Calculated properties

Within HSE06, Cd2SnGeBr8 (space group P-1) is found to have a calculated band gap of 2.97 eV. Ba14Rh3Ag6 (space group P3m1) was studied in r2SCAN, where its states at the Fermi level per eV per atom of its element (Ba 5d) equals 0.72, its states at the Fermi level per eV per atom of its element (Rh 4d) equals 0.14 and its states at the Fermi level per eV per atom of its element (Ag 4d) equals 0.016. Within r2SCAN, KCu2P (space group I41/amd) is found to have an energy above hull of 86 meV/atom, a cohesive energy of 3.24 eV/atom and a density of 3.47 g/cm³. Within r2SCAN, Ti6GaSb (space group Pm-3) is found to have a states at the Fermi level per eV per atom of its element (Ti 3d) of 1.15, a states at the Fermi level per eV per atom of its element (Ga 4s) of 0.012, a states at the Fermi level per eV per atom of its element (Ga 4p) of 0.21, a states at the Fermi level per eV per atom of its element (Sb 5s) of 0.015 and a states at the Fermi level per eV per atom of its element (Sb 5p) of 0.10. Ni(BF4)F (space group C2/c) was studied in r2SCAN+U, where its gap slope with pressure equals 11.8 meV/GPa, its calculated gap slope with log volume equals -0.37 eV, its calculated least direct gap slope with log volume equals -0.65 eV, its log moment slope with log volume equals 0.00 and its hydrostatic bulk modulus equals 31.5 GPa. V3MoS8 (space group Cm) (at 600 K) was studied in r2SCAN+rVV10, where its frequency below which heat is carried in 100 nm grains (50%) equals 121 cm-1 and its frequency below which heat is carried in 100 nm grains (90%) equals 220 cm-1. Within r2SCAN with HSE06 band edges, the point defect H_{i} in YCuOSe (space group P4/nmm) is found to have a unpaired electrons (charge +1) of 0.00, a unpaired electrons (charge 0) of 1 and a unpaired electrons (charge -1) of 0.00. SrAg6Zn6 (space group Immm) was studied in r2SCAN, where its resistivity times mean free path along worst axis equals 13.1 ×10⁻¹⁶ Ω m². Within r2SCAN+rVV10, CrTeCl (space group P3m1) is found to have a nearest neighbours (Cr–Cl) of 2.53 Å and a nearest neighbours (Cr–Te) of 2.66 Å. Zr5Sn3Se (space group P63/mcm) was studied in r2SCAN, where its mean Bader charge (Zr) equals 1.21 e, its mean Bader charge (Sn) equals -1.58 e and its mean Bader charge (Se) equals -1.33 e. Within r2SCAN+U, Np6PuO12 (space group P-1) is found to have a resistivity times mean free path along worst axis of 338 ×10⁻¹⁶ Ω m² and a spin polarisation of current of 100 %. Within PBEsol, Cs3KLi2P2 (space group Pm) (+3.38% shear strain between [001] and [010]) (remark: doubtful) is found to have a static dielectric constant of 15.6.